First-principles data

Au2Rb5Te (space group I4/mcm)
functional: r2SCAN meta-GGA
theoretical E_gap with SO coupling: 0.00 eV